According to r²SCAN, tetragonal PdCu₂Zn₅ intermetallic [I4/mmm] has a unit cell volume (Z = 2) of 210.7 Å³.
According to r²SCAN, orthorhombic Ru₅Pt₂ intermetallic [Immm] has a volume of the unit cell (Z = 2) of 196.4 Å³.
According to GGA-PBEsol, TiAlGa2O6 [R3] has a unit cell volume (hexagonal axes) of 290.2 Å³ and a number of formula units Z of 3.
According to GGA-PBEsol, orthorhombic manganese cobalt indium nitride (Mn₃Co₃In₂N₂) [Pmmm] has a cell volume V (Z = 1) of 111.1 Å³.
According to r2SCAN+rVV10, monoclinic C₁₀H₈B₂N₄F₄ [C2/m] has a volume of the unit cell (56 atoms) of 525.3 Å³.
At the rev-vdW-DF2 level, rhombohedral Pb₃P₂O₈ shows a unit cell volume (hexagonal axes, 39 atoms) of 529.4 Å³.
According to HSE, monoclinic strontium copper oxide (Sr₄Cu₂O₇) [P2₁/c] has a unit cell volume (26 atoms) of 360.9 Å³.
According to r2SCAN+rVV10, monoclinic SiAs₂S₅ [C2] has a conventional cell volume of 408.3 Å³ and a number of atoms in the cell of 16.
At the rVV10 level, FePd3Ni4 [I4/mmm] shows a volume of the conventional unit cell of 208.9 Å³, a number of atoms in the cell of 16 and a volume per atom of 13.05 Å³.
According to GGA-PBEsol, SrAu3 [R-3m] has a cell volume V (hexagonal axes) of 281.0 Å³ and a number of atoms in the cell of 12.
According to r²SCAN, tetragonal SrSF [I4/mmm] has a unit cell volume of 246.4 Å³, a number of formula units Z of 4 and a volume per atom of 20.53 Å³.
At the r2SCAN+rVV10 level, monoclinic C₁₆H₈Cl₂CuN₂O₄ [P2₁] shows a unit cell volume (66 atoms) of 714.8 Å³.
At the r2SCAN+D3(BJ) level, rhombohedral Bi₂Se₂Te [R3m] shows a cell volume V (hexagonal axes, 15 atoms) of 462.5 Å³.
According to GGA-PBEsol, trigonal LaMnSbO₆ [P312] has a conventional cell volume of 117.7 Å³, a number of formula units Z of 1 and a volume per atom of 13.08 Å³.
According to r²SCAN, Gd16Si7O36(AsO4) [P1] has a volume of the unit cell (Z = 1) of 837.1 Å³.
At the HSE level, rhombohedral Tl₂Mg(CO₃)₂ [R3̄m] shows a cell volume V (hexagonal axes, 33 atoms) of 518.8 Å³.
At the GGA-PBE level, body-centered cubic Rb shows a unit cell volume of 182.1 Å³ and a number of atoms in the cell of 2.
At the r2SCAN+rVV10 level, monoclinic barium copper sulfide (BaCuS₃) [P2₁] shows a conventional cell volume of 240.0 Å³ and a number of formula units Z of 2.
According to r²SCAN, trigonal zirconium aluminum carbide (ZrAl₄C₄) [P3̄m1] has a unit-cell volume (Z = 2) of 212.6 Å³ and a volume per atom of 11.81 Å³.
At the r²SCAN level, MnFeGa2 [P4/mmm] shows a conventional cell volume of 53.72 Å³ and a number of formula units Z of 1.
At the r²SCAN level, FeTi2Ga2 [P4/mbm] shows a unit cell volume of 152.6 Å³, a number of formula units Z of 2 and a volume per atom of 15.26 Å³.
According to GGA-PBE, tetragonal cesium lithium iridium silicide (CsLiIr₄Si₃) [P4/mmm] has a volume of the conventional unit cell of 171.1 Å³ and a number of atoms in the cell of 9.
At the PET-OMAD-S (machine-learned potential) level, hcp Mg [P6₃/mmc] shows a cell volume V (2 atoms) of 44.83 Å³.
According to PBE+D4, rock-salt BaSe [Fm3̄m] has a cell volume of 286.3 Å³ and a number of atoms in the cell of 8.
At the rev-vdW-DF2 level, triclinic Bi₃SbSe₈ [P1] shows a cell volume V of 350.1 Å³ and a number of atoms in the cell of 12.
According to r²SCAN, hexagonal ordered NbIrSi₀.₅Ge₀.₅ [P6̄m2] has a conventional cell volume (6 atoms) of 90.69 Å³ and a volume per atom of 15.11 Å³.
According to r²SCAN, orthorhombic VZn₃Pt₅ intermetallic [Imm2] (remark: doubtful: the cells may be in different spin or electronic states, so their differences needn't come from the stated change) has a unit cell volume (Z = 2) of 261.0 Å³.
According to MACE-MPA-0 (machine-learned potential), trigonal Si₁₁C [P3m1] has a cell volume of 226.7 Å³, a number of formula units Z of 1 and a volume per atom of 18.89 Å³.
According to GGA-PBEsol, Nb2MoSi6 [C222] has a cell volume (Z = 2) of 252.4 Å³.
At the PET-OMat-S (machine-learned potential) level, monoclinic Cd₃Cu₃S₅Se [Cm] shows a conventional cell volume (Z = 2) of 531.0 Å³.
At the optB86b-vdW level, trigonal Ba₂Ru intermetallic [P3̄m1] shows a cell volume V (Z = 1) of 111.8 Å³.
At the r²SCAN level, tetragonal titanium niobium carbide (Ti₄NbC₄) [I4/m] shows a cell volume (Z = 2) of 206.8 Å³.